* Ti3Ni3PtAs4 (Cm): r2SCAN mean distance between the As site and its first-shell neighbors 2.619 Å